DFT results

Crystal, Space group, Theory, Calculated direct band gap [eV], Calculated band-gap energy (incl. SOC) [eV], Calculated smallest same-k valence-to-conduction gap with SOC [eV]
Ce2TaNbN6, "P21/c, monoclinic", HSE, 1.04, 1.02, 1.02